Calculated properties

crystal & symmetry & system & functional & remark & result \\
\hline
4H-carborundum & - & C–Mg complex (CSi–MgSi) & hybrid DFT (HSE06) & - & net spin moment at charge -1 1 μB; net spin moment at charge -2 0 μB \\
monoclinic HfO2 & P21/c & In on Hf's site next to interstitial Cu & hybrid DFT (HSE06) & - & net spin moment at charge +2 0 μB; net spin moment at charge +1 1 μB; net spin moment at charge 0 0 μB \\
gallium(III) nitride & - & Ca–F complex (Ca(Ga)–F(i)) & hybrid DFT (HSE06) & Ca_Ga–F_i(+1) can rearrange into a lower defect; Ca_Ga–F_i can rearrange into a lower defect; another spin is within 0.1 eV & net spin moment at charge +1 1 μB \\
cadmium(II) telluride & - & Ga on the Cd site (GaCd) & hybrid DFT (HSE06) & - & net spin moment at charge +1 0 μB \\
ordered Hf0.5Zr0.5O2 & No. 7 & Mg–Y complex (MgHf–YHf), ordered alloy structure & hybrid DFT (HSE06) & Mg_Hf–Y_Hf(-3) can rearrange into a lower defect; Mg_Hf–Y_Hf can rearrange into a lower defect & net spin moment at charge -3 0 μB \\
rutile germanium oxide & - & Al–Sb complex (AlGe–SbGe) & hybrid DFT (HSE06) & - & net spin moment at charge 0 0 μB \\
aluminium nitride & - & B–Zr complex (BAl–ZrAl) & hybrid DFT (HSE06) & some electrons of B_Al–Zr_Al(-2) may be the host's own & net spin moment at charge -2 1 μB \\
hexagonal lanthanum(III) oxide & - & Sr–vacancy complex (SrLa–VLa) & hybrid DFT (HSE06) & Sr_La–v_La(+1) can rearrange into a lower defect; the host may rearrange around Sr_La–v_La(+1); a lower state of Sr_La–v_La(+1) may be missing & net spin moment at charge +1 1 μB \\
low quartz (silicon dioxide) & - & C–Zr complex (CO–ZrSi) & hybrid DFT (HSE06) & C_O–Zr_Si(+2) may not be converged & net spin moment at charge +2 0 μB \\
bixbyite In2O3 & Ia-3 & vacancy of In next to a vacancy of O & hybrid DFT (HSE06) & - & net spin moment at charge -1 0 μB \\